## ZnSiAs2(110) with a tetragonal BaTiO3(110) overlayer
r2SCAN+rVV10 with HSE06 band edges results
valence band step from ZnSiAs2 to BaTiO3: -3.38 eV
conduction band step from ZnSiAs2 to BaTiO3: -1.78 eV

## Ba2MgWO6(100) with an YN(100) overlayer
r2SCAN+rVV10 with HSE06 band edges results
valence band step from Ba2MgWO6 to YN: 1.46 eV
conduction band step from Ba2MgWO6 to YN: -1.76 eV

## TiO2(101) (P42/mnm) with a ZnSb2O6(101) overlayer, coincidence cell 2
r2SCAN+rVV10 with HSE06 band edges results
valence band step from TiO2 to ZnSb2O6: -0.288 eV
conduction band step from TiO2 to ZnSb2O6: -0.851 eV

## YBO3(100) with a CuAlS2(110) overlayer
r2SCAN+rVV10 with HSE06 band edges results
valence band step from YBO3 to CuAlS2: 3.18 eV
conduction band step from YBO3 to CuAlS2: -0.806 eV

## BP(110) with a MoO3(100) overlayer
r2SCAN+rVV10 with HSE06 band edges results
valence band step from BP to MoO3: -2.40 eV
conduction band step from BP to MoO3: -1.15 eV

## CsF(110) with a SrAu2O4(100) overlayer
r2SCAN+rVV10 with HSE06 band edges results
valence band step from CsF to SrAu2O4: 1.86 eV
conduction band step from CsF to SrAu2O4: -2.35 eV

## Cmc21 Si2N2O(110) on R-3c LaAlO3(0001)
r2SCAN+rVV10 with HSE06 band edges results
valence band step from LaAlO3 to Si2N2O: 2.05 eV
conduction band step from LaAlO3 to Si2N2O: 3.46 eV

## C2/c PrNbO4(010) on P42/mnm TiO2(100)
r2SCAN+rVV10 with HSE06 band edges results
remark: 4f levels left out
valence band step from TiO2 to PrNbO4: -0.373 eV
conduction band step from TiO2 to PrNbO4: 1.49 eV

## CaO2(001) with a K2S3(010) overlayer
r2SCAN+rVV10 with HSE06 band edges results
valence band step from CaO2 to K2S3: 1.83 eV

## ZrGeO4(001) with a polar orthorhombic ZrO2(100) overlayer
r2SCAN+rVV10 with HSE06 band edges results
valence band step from ZrGeO4 to ZrO2: 0.277 eV
conduction band step from ZrGeO4 to ZrO2: -0.0439 eV

## MgSiAs2(101) with an AgAlSe2(101) overlayer, coincidence cell 2
r2SCAN+rVV10 with HSE06 band edges results
remark: this method missed its lab check
valence band step from MgSiAs2 to AgAlSe2: -0.15 eV
conduction band step from MgSiAs2 to AgAlSe2: 0.41 eV

## IrP3(110) with a PbZrO3(100) overlayer
r2SCAN+rVV10 with HSE06 band edges results
valence band step from IrP3 to PbZrO3: -2.16 eV
conduction band step from IrP3 to PbZrO3: 0.679 eV

## HfS3(001) with a PbF2(111) overlayer, coincidence cell 2
r2SCAN+rVV10 with HSE06 band edges results
valence band step from HfS3 to PbF2: -0.784 eV
conduction band step from HfS3 to PbF2: 2.71 eV

## SiC(110) (F-43m) with a LaYO3(001) overlayer
r2SCAN+rVV10 with HSE06 band edges results
valence band step from SiC to LaYO3: -1.68 eV
conduction band step from SiC to LaYO3: 2.46 eV

## BeO(0001)A with a hexagonal GaN(10-10) overlayer
r2SCAN+rVV10 with HSE06 band edges results
valence band step from BeO to GaN: 1.93 eV
conduction band step from BeO to GaN: -4.47 eV

## Cmc21 Si2N2O(100) on C2/c Nb2O5(100)
r2SCAN+rVV10 with HSE06 band edges results
valence band step from Nb2O5 to Si2N2O: 0.675 eV
conduction band step from Nb2O5 to Si2N2O: 3.22 eV

## tetragonal BaTiO3(210) with a KYS2(10-14) overlayer
r2SCAN+rVV10 with HSE06 band edges results
valence band step from BaTiO3 to KYS2: 0.849 eV
conduction band step from BaTiO3 to KYS2: 0.817 eV

## Nd2O2S(01-11) with a NaCl(100) overlayer
r2SCAN+rVV10 with HSE06 band edges results
remark: 4f levels left out
valence band step from Nd2O2S to NaCl: -1.96 eV
conduction band step from Nd2O2S to NaCl: 0.832 eV

## MoSe2(0001) with a SrSe(100) overlayer
r2SCAN+rVV10 with HSE06 band edges results
valence band step from MoSe2 to SrSe: 0.34 eV
conduction band step from MoSe2 to SrSe: 1.88 eV

## NaH(100) with a SrBi2Ta2O9(100) overlayer
r2SCAN+rVV10 with HSE06 band edges results
valence band step from NaH to SrBi2Ta2O9: -0.81 eV
conduction band step from NaH to SrBi2Ta2O9: -1.97 eV

## RbPrSe2(0001) with a rhombohedral MoS2(0001) overlayer
r2SCAN+rVV10 with HSE06 band edges results
remark: 4f levels left out
valence band step from RbPrSe2 to MoS2: -0.65 eV
conduction band step from RbPrSe2 to MoS2: -1.76 eV

## PrOBr(001) with a NaF(100) overlayer
r2SCAN+rVV10 with HSE06 band edges results
remark: 4f levels left out
valence band step from PrOBr to NaF: -0.75 eV
conduction band step from PrOBr to NaF: 2.71 eV

## La2O2Te(103) with a Gd3Ga5O12(110) overlayer
r2SCAN+rVV10 with HSE06 band edges results
remark: 4f levels left out
valence band step from La2O2Te to Gd3Ga5O12: -2.78 eV
conduction band step from La2O2Te to Gd3Ga5O12: -0.20 eV

## I4/mcm BaTe2(112) on Fm-3m RbCl(100)
r2SCAN+rVV10 with HSE06 band edges results
valence band step from RbCl to BaTe2: 3.94 eV
conduction band step from RbCl to BaTe2: -1.27 eV